First-principles data

Ba11(CN2)2N6 [Pnn2], temperature: 900, bands: hse06, carriers: holes, doping: 19 by strained cells' stresses (r²SCAN) → AMSET input longitudinal modulus 62 GPa
As<sub>2</sub>OSe<sub>2</sub> [P-1] by strained cells' stresses (r²SCAN+rVV10) → AMSET input longitudinal modulus 38 GPa